DFT results

compound & symmetry & functional & result \\
\hline
rhombohedral FrK2Cu3P2 & R-3m & r2SCAN+rVV10 shifted to the HSE06 gap & n(0) 2.62; high-frequency dielectric constant ε∞ 6.87; index of refraction at 589 nm 3.21; birefringence in the long-wavelength limit 0.161; Δn at 589 nm 0.539; direct absorption edge (α = 1 μm⁻¹) 1.97 eV \\
monoclinic Sr2Ti6O11N2 & Cm & r2SCAN shifted to the HSE06 gap & n(0) 2.27; high-frequency dielectric constant ε∞ 5.14; index of refraction at 589 nm 2.37; birefringence in the long-wavelength limit 0.173; Δn at 589 nm 0.217; Abbe value 16 \\
rhombohedral Rb3Dy3HfSe8 & R-3m & r2SCAN+rVV10 shifted to the HSE06 gap & n(0) 2.33; high-frequency dielectric constant ε∞ 5.41; index of refraction at 589 nm 2.52; birefringence in the long-wavelength limit 0.169; Δn at 589 nm 0.258; direct absorption edge (α = 1 μm⁻¹) 2.70 eV \\
monoclinic RbCaZnBr5 & C2/c & r2SCAN+rVV10 shifted to the HSE06 gap & n(0) 1.74; high-frequency dielectric constant ε∞ 3.02; index of refraction at 589 nm 1.77; birefringence in the long-wavelength limit 0.023; Δn at 589 nm 0.025; Abbe value 33 \\